Hf3NiAu2Zn3 (P-62m, #189)
functional: r²SCAN
conventional cell volume (9 atoms): 152.5 Å³
volume per atom: 16.95 Å³

SnWSe5 (I4mm, #107)
functional: PBE
conventional cell volume: 665.0 Å³
number of atoms in the cell: 14

Mg4AgP3 (Imm2)
functional: HSEsol
conventional cell volume (16 atoms): 327.7 Å³

Sn9Si7 (Cmm2, #35)
functional: MACE-MPA-0 (machine-learned potential)
conventional cell volume: 901.2 Å³
number of formula units Z: 2

TiVW2N2 (Imm2, #44)
functional: PBEsol
conventional cell volume: 135.7 Å³
number of formula units Z: 2
volume per atom: 11.31 Å³

CdZnO2 (I41/amd, #141)
functional: r²SCAN
conventional cell volume: 185.2 Å³
number of formula units Z: 4

MoPt2Ni2 (C2/m, #12)
functional: SevenNet-0 (machine-learned potential)
remark: doubtful: it relaxed to a cell whose proportions differ from the given one's by over 8%
conventional cell volume (10 atoms): 136.0 Å³

CaPd4Sb2 (P42/mnm, #136)
functional: r²SCAN
conventional cell volume (14 atoms): 273.4 Å³

Rb2ZnGeSe4 (I-4, #82)
functional: r²SCAN
conventional cell volume: 485.8 Å³
number of atoms in the cell: 16

ZrAuCuAl (F-43m)
functional: EAM (force field)
conventional cell volume (Z = 4): 283.2 Å³

ZrV2S2Se4 (C2/m, #12)
functional: r2SCAN+rVV10
conventional cell volume (Z = 2): 381.5 Å³

TiAuZnAl (F-43m, #216)
functional: PBEsol
conventional cell volume (16 atoms): 248.7 Å³

BeCdSn2As4 (I-4, #82)
functional: LDA
conventional cell volume: 384.1 Å³
number of formula units Z: 2
volume per atom: 24.00 Å³

BaCuAsS4 (I-4)
functional: r2SCAN+rVV10
conventional cell volume: 368.8 Å³
number of atoms in the cell: 14
volume per atom: 26.34 Å³

CaLaCo4Ge4 (P4/mmm)
functional: HSE06
conventional cell volume (Z = 1): 163.3 Å³

In3AlP2Sb2 (Fmm2)
functional: PET-MAD-S 1.6 (machine-learned potential)
conventional cell volume: 915.0 Å³
number of formula units Z: 4